Simulation summary

Task: estimate the MACE-MPA-0 (machine-learned potential) result for InGa3P3Sb (Pm) (+6.75% shear strain between [010] and [100]).
Answer: lowest optical phonon frequency at Γ (imaginary shown as negative) 49.98 cm^-1

Task: estimate the MACE-MPA-0 (machine-learned potential) result for Mg2Ti3 (R-3m) (-1.6% biaxial strain in the (0001) plane).
Answer: lowest optical phonon frequency at Γ (imaginary shown as negative) 123.4 cm^-1

Task: estimate the HSE06 result for CoSb2-type IrN2 (+0.75% uniaxial strain along [100]).
Answer: lowest optical phonon frequency at Γ (imaginary shown as negative) 182.6 cm^-1

Q: What does PBEsol give for Ti3TaHf2N6 (R32)?
A: The lowest optical phonon frequency at Γ (imaginary shown as negative) is 135.7 cm^-1.